We ran r²SCAN on RbNaZn3O4 [Cm] and found that its formation energy is -1.57 eV/atom.

When β-GaS [P6$_3$/mmc] is calculated with revPBE+D3, the formation energy is -0.68 eV/atom. As measured, it has a formation enthalpy of -209.2 kJ/mol (298.15 K).

When Sn$_3$InLi$_2$Cs$_3$ [Pnma] is calculated with r²SCAN, the formation energy is -0.33 eV/atom.

We ran GGA-PBEsol on CaNi4S6O2 [R-3m] and found that its formation energy is -0.58 eV/atom.

When Li2YAg [No. 216] is calculated with PET-OMAD-S (machine-learned potential), the formation energy is -0.06 eV/atom.

When Ga$_3$Co$_2$RuSc$_3$ [P$\bar{6}$2m] is calculated with MS-B86bl (remark: doubtful: it includes the strain energy of another functional's geometry), the formation energy is -0.51 eV/atom.

We ran r2SCAN+rVV10 on RhY$_3$C$_4$ [C2/m] and found that its formation energy is -0.43 eV/atom.

We ran r2SCAN+rVV10 on ZnSi$_2$O$_5$ [P2/c] and found that its formation energy is -2.67 eV/atom.

We ran r2SCAN+rVV10 on Sn$_2$NaCsBr$_6$ [R3] and found that its formation energy is -1.24 eV/atom.

We ran GGA-PBE on ErSi [Cmcm] and found that its formation energy is -0.82 eV/atom.

We ran r²SCAN on Pd2Pt3Cu3 [C2/m] and found that its formation energy is -0.11 eV/atom.

When Ag$_2$RbSbS$_4$ [P3$_2$21] is calculated with LAK, the formation energy is -0.58 eV/atom.

When GaNa$_3$Br$_4$ [Cmmm] is calculated with r2SCAN+rVV10, the formation energy is -1.45 eV/atom.

We ran optB86b-vdW on Na2SO3 [P-3] and found that its formation energy is -1.79 eV/atom. Measurements on Na2SO3 (P-3) find a formation enthalpy of -260.6 kcal/mol (hexagonal).

We ran r²SCAN on Sc$_2$TeS [R3m] and found that its formation energy is -1.73 eV/atom.

When NpGa$_2$F$_6$ [P$\bar{3}$m1] is calculated with r2SCAN+rVV10, the formation energy is -2.90 eV/atom.